Calculated properties

crystal	symmetry	functional	result
CsSc5S8	C2/m	r2SCAN meta-GGA	volume of the unit cell 647.9 Å³; number of atoms in the cell 28; volume per atom 23.14 Å³
Ag4Zn	Immm	BEEF-vdW	volume of the unit cell (10 atoms) 179.3 Å³
B1 HfC	-	DFT (PBEsol)	volume of the unit cell (Z = 4) 98.51 Å³
GeSiO4	Cc	DFT (PBE)	volume of the unit cell 385.7 Å³; number of formula units Z 4; volume per atom 16.07 Å³
Ag2HgSiS2Se2	C2	DFT (PBEsol)	volume of the unit cell (16 atoms) 371.5 Å³; volume per atom 23.22 Å³
Ba2SnOS3	Immm	HSE06 hybrid DFT	volume of the unit cell 338.0 Å³; number of atoms in the cell 14
Sc2SbTe3	P21/m	r2SCAN+rVV10	volume of the unit cell (Z = 8) 1446 Å³; volume per atom 30.12 Å³
cubic KCuF3	-	DFT-LDA	volume of the unit cell (Z = 1) 60.84 Å³